monoclinic Rb2SiH2F4 in C2/m, No. 12 by r2SCAN meta-GGA -> elastic constant (C44) 16.0 GPa, elastic constant (C55) 6.9 GPa, elastic constant (C66) 16.8 GPa, elastic constant (C15) 10.6 GPa, elastic constant (C25) -1.2 GPa, elastic constant (C35) 3.7 GPa
rhombohedral C15H24Cl2FeN24O8 in R3, No. 146 by r2SCAN+rVV10 -> elastic constant (C11) 22.3 GPa, elastic constant (C12) 13.5 GPa, elastic constant (C13) 13.2 GPa, elastic constant (C33) 16.4 GPa, elastic constant (C44) 5.5 GPa, elastic constant (C14) -1.9 GPa
Ta2Nb3B6 in Cmmm by r2SCAN meta-GGA -> elastic constant (C11) 579 GPa, elastic constant (C12) 131 GPa, elastic constant (C13) 178 GPa, elastic constant (C22) 583 GPa, elastic constant (C23) 166 GPa, elastic constant (C33) 502 GPa
Y7Al2Te2 in Imm2 by r2SCAN meta-GGA -> elastic constant (C11) 80.3 GPa, elastic constant (C12) 48.2 GPa, elastic constant (C13) 43.7 GPa, elastic constant (C22) 97.0 GPa, elastic constant (C23) 36.6 GPa, elastic constant (C33) 90.6 GPa